First-principles data

Formula & Space group & Case & Functional & Remark & Result & measured \\
\hline
YGaK2O4 & P2/m, No. 10 & at the lattice parameters of K2GaInO4 & hybrid DFT (HSE06) & - & lowest optical phonon frequency at Γ (imaginary shown as negative) 105.0 cm-1 & - \\
PdSb2 & Fm-3m, No. 225 & - & hybrid DFT (HSE06) & - & formation energy -0.34 eV per atom & - \\
NiCa4O6 & R-3c, No. 167 & evaluated at temperature T = 300 K & r2SCAN+U & - & lattice thermal conductivity κ_L 5.3 W m⁻¹ K⁻¹; monoisotopic lattice thermal conductivity 5.3 W m⁻¹ K⁻¹; lattice thermal conductivity of a polycrystal with 100 nm grains 4.2 W m⁻¹ K⁻¹; lattice contribution to the thermal diffusivity 1.9 mm²/s; isochoric heat capacity Cv 2.74 MJ/(m³ K); heat-capacity-weighted anharmonic linewidth-to-frequency ratio in percent 1.6 & - \\
WBi6O12 & R-3, No. 148 & Bi_{i}, at the chemical potential limit most favorable to the defect & r2SCAN+rVV10 with HSE06 band edges & - & E_form at the VBM (q = +3) -2.11 eV; E_form at the VBM (q = +1) 1.78 eV; E_form at the VBM (q = 0) 4.82 eV; E_form at the VBM (q = -1) 6.37 eV & - \\
PdNiFrF5 & Imma, No. 74 & - & hybrid DFT (HSE06) & - & largest magnitude of the magnetisation integrated over one Ni-centred atomic sphere 1.76 μ_B & - \\
CuGeAsSe & R3m & - & DFT (r2SCAN) & - & rms displacement of Se along c at 298 K 0.092 Å; u_rms of Se perpendicular to c at 298 K 0.102 Å & - \\
ScLa3O6 & R-3, No. 148 & - & DFT (r2SCAN) & - & Pugh's ductility index (B/G) 2.87; longitudinal sound velocity 5.82 km s⁻¹; transverse sound velocity 2.84 km s⁻¹; Debye sound velocity v_D 3.19 km s⁻¹; Debye temperature 373 K; minimum lattice contribution to the thermal conductivity 0.99 W m⁻¹ K⁻¹ & - \\
NiMgCaH4 & P213, No. 198 & holes & HSE06 with spin–orbit coupling & - & Seebeck coefficient α for a doping density of 1e+18/cm³ at 900 K 815 μV/K; Seebeck coefficient α for a doping density of 1e+19/cm³ at 900 K 617 μV/K; Seebeck coefficient α for a doping density of 1e+20/cm³ at 900 K 419 μV/K; Seebeck coefficient α for a doping density of 1e+21/cm³ at 900 K 220 μV/K & - \\
Al2YbSi2 & P-3m1, No. 164 & - & PBEsol with spin–orbit coupling & - & high-energy cut-off of the phonon spectrum 48 meV & - \\
Cu2SiO3 & Imm2, No. 44 & - & DFT (r2SCAN) & - & largest purely electronic Pockels coefficient r_el 1.86 pm/V & - \\
LaO2 & I4/mmm, No. 139 & - & r2SCAN+D4 & - & formation energy -2.67 eV per atom & - \\
CuP4O11 & P-1, No. 2 & - & DFT (r2SCAN) & - & formation energy -2.04 eV per atom & - \\
ZnRhNiMn & F-43m, No. 216 & - & DFT (r2SCAN) & - & plasma frequency ω_p 4.56 eV; Fermi-surface rms average of v_F 5.47 ×10⁵ m/s; ρ·λ 13.3 ×10⁻¹⁶ Ω m²; degree of transport spin polarisation 17 % & - \\
GaScBa2O5 & Imma, No. 74 & - & DFT (r2SCAN) & without LO-TO splitting & highest optical phonon frequency at Γ 811 cm-1 & - \\
chalcopyrite GaCuTe2 & - & uniaxial [100] strain of +3% & hybrid DFT (HSE06) & - & lowest optical phonon frequency at Γ (imaginary shown as negative) 57.62 cm-1 & - \\
SrZrO3 & Pnma & - & DFT (LDA) & - & formation energy -3.66 eV per atom & formation enthalpy -1767.3 kJ/mol, or -3.6634 eV/atom (298 K) \\